First-principles data

InGaAl2P4 (space group Cm, monoclinic), -3% (001) biaxial strain; r²SCAN; largest In–ligand distance in the first coordination shell 2.507 Å; (001) out-of-plane strain 2.462 %